Simulation summary

crystal & space group & system & functional & remark & result \\
\hline
FeCo2Ni & R3m & (11-20) surface, 3.7 Å film & HSE06 hybrid DFT & doubtful: the run may have ended in a false, metastable or unconverged electronic or spin state & density of states within about 0.2 eV of the Fermi level 0.148 states/eV per atom; spin polarisation near the Fermi level 62.01 %; largest spin moment on one atom 3.279 μB \\
B4N2PAs & #160 & -1.5% uniaxial strain along [0001] & TM & - & density of states within about 0.2 eV of the Fermi level 0.023 states/eV per atom \\
Ni2Ga2Al & #164 & - & r2SCAN meta-GGA & - & density of states within about 0.2 eV of the Fermi level 0.244 states/eV per atom \\
Fe2CoMn2Ni & P4mm & on the lattice of Fe2CoPt2Ni & rVV10 & - & density of states within about 0.2 eV of the Fermi level 1.653 states/eV per atom; spin polarisation near the Fermi level -36.80 %; largest spin moment on one atom 3.149 μB \\
HfZrSe2Te2 & #164 & -0.5% biaxial strain in the (0001) plane & HSE06+D3(BJ) & - & density of states within about 0.2 eV of the Fermi level 0.180 states/eV per atom; energy relative to the unstrained cell 0.436 meV/atom; mean in-plane stress, positive in tension -0.632 GPa \\
YPt2Sn & P63/mmc & +3% uniaxial strain along [1-100] & LAK & - & density of states within about 0.2 eV of the Fermi level 0.415 states/eV per atom \\
K4PdP2 & #166 & - & r2SCAN-L & - & density of states within about 0.2 eV of the Fermi level 0.964 states/eV per atom \\
ZrRu5Si4 & #123 & +2.25% shear strain between [001] and [100] & r2SCAN meta-GGA & - & density of states within about 0.2 eV of the Fermi level 0.362 states/eV per atom; energy relative to the unstrained cell 0.467 meV/atom; shear stress 0.717 GPa \\
GeSi6C & P3m1 & - & revTPSS & - & density of states within about 0.2 eV of the Fermi level 0.109 states/eV per atom \\
Hf5NbRh4(110) & #123 & 7.0 Å film & vdW-DF2 & doubtful & density of states within about 0.2 eV of the Fermi level 0.977 states/eV per atom \\
LaCo2Al & #166 & on the lattice of LaPd2Al & mBEEF & - & density of states within about 0.2 eV of the Fermi level 0.681 states/eV per atom; mean Fermi velocity 3.482 10⁵ m/s; spin polarisation near the Fermi level -7.50 %; largest spin moment on one atom 1.610 μB \\
Rh5Sn & C2/m & - & MVS & - & density of states within about 0.2 eV of the Fermi level 1.378 states/eV per atom \\